At the PBE+D3(BJ) level, ordered In0.5Ga0.5Se in No. 31 shows a unit-cell volume (16 atoms) of 428.1 Å³ and a volume per atom of 26.76 Å³.

At the r2SCAN level, BaMoS3 in P21/m shows a unit cell volume of 2086 Å³ and a number of formula units Z of 16.

According to r2SCAN, Ba2NiCoO6 in No. 51 has a volume of the unit cell (Z = 2) of 262.4 Å³ and a volume per atom of 13.12 Å³.

At the PET-OMat-S (machine-learned potential) level, NiPd in P-6m2 shows a cell volume of 26.62 Å³ and a number of atoms in the cell of 2.

At the r2SCAN level, In7N3Sb2As2 in No. 1 shows a cell volume (Z = 1) of 326.5 Å³.

According to mBEEF, SrMg3S4 in No. 123 has a unit-cell volume of 164.4 Å³ and a number of formula units Z of 1.

At the PBEsol level, Y2Pd2Ge in Immm shows a conventional cell volume (10 atoms) of 199.5 Å³ and a volume per atom of 19.95 Å³.

At the r2SCAN level, rock-salt InN in Fm-3m shows a cell volume (Z = 4) of 101.3 Å³.

According to PET-OMAD-S (machine-learned potential), SrAu2Ga in No. 194 has a unit cell volume of 182.2 Å³ and a number of atoms in the cell of 8.

At the r2SCAN level, Ti3V2Co2B12 in No. 71 shows a unit cell volume of 307.0 Å³ and a number of formula units Z of 2.

According to r2SCAN, EuRh2Sb in Cmcm has a conventional cell volume (16 atoms) of 318.1 Å³.

At the r2SCAN level, Y2MnCo3 in No. 166 shows a volume of the conventional unit cell (hexagonal axes, Z = 3) of 293.6 Å³.

At the AM05 level, antiperovskite Sc3SnC shows a unit cell volume (Z = 1) of 90.17 Å³.

At the r2SCAN level, CdO in Fm-3m shows a unit cell volume (Z = 4) of 105.3 Å³ and a volume per atom of 13.17 Å³.

According to MACE-MPA-0 (machine-learned potential), Sr2CuO3 in No. 71 has a volume of the unit cell (Z = 2) of 179.3 Å³ and a volume per atom of 14.94 Å³.

At the r2SCAN level, NaRhSn in No. 129 shows a unit cell volume of 135.4 Å³ and a number of formula units Z of 2.